Simulation summary

Within r2SCAN, 6H-ZnS (P63mc) (at 4.5 GPa) is found to have a change in cell volume of -4.995 %.
Ru3Co2Al5 (R-3m) (at 6 GPa) was studied in r2SCAN, where its change in cell volume equals -2.653 %.
Within r2SCAN, D022 Pd3Nb (external pressure of 2 GPa) is found to have a change in cell volume of -0.891 %.
TaS2 (R-3m) (external pressure of 4 GPa) was studied in r2SCAN+D3(BJ), where its change in cell volume equals -6.738 %.
Within PBEsol, Nb2FeCa3O9 (P-3m1) (external pressure of 6 GPa) is found to have a change in cell volume of -3.245 %.
Within PBEsol, Cd2ZnS2Se (P3m1) (at 3 GPa) is found to have a change in cell volume of -4.333 %.
Ga3NPSb (P3m1) (external pressure of 8 GPa) was studied in r2SCAN, where its change in cell volume equals -8.140 %.
Within HSE06+D3, CS14 (R-3m) (external pressure of 4.5 GPa) is found to have a change in cell volume of -24.78 %.